Calculated properties

Formula, Space group, Method, γ_el [mJ/(mol K²)]
Ni2CuMg3, P-3m1, PBEsol+DMFT, 7.692